1. wolframite-type MnMoO4 [P2/c]: r²SCAN+U+rVV10 magnetic moment 0.00 μB per formula unit
2. cubic CaSn₃Te₄ [Pm3̄m]: r²SCAN+rVV10 magnetic moment 0.00 μB per formula unit
3. tetragonal NaRu₂Ge₂ [I4/mmm]: DFT-r2SCAN (remark: the magnetic order is undecided) magnetic moment per formula unit 0.00 μB
4. Magnéli phase V₅O₉: PBE+D3 magnetic moment 7.0 μB/formula unit
5. NiMnAl2O6 [R3]: r²SCAN+U total magnetic moment 1.0 μB/formula unit
6. B2 CoFe [Pm-3m]: mTASK total magnetic moment per formula unit 4.92 Bohr magnetons
7. triclinic In₂O(PO₄) [P1̄]: HSEsol magnetic moment 0.00 μB/formula unit
8. monoclinic ScTaFeSi₂ [C2/m]: DFT-r2SCAN magnetic moment per formula unit 0.00 μB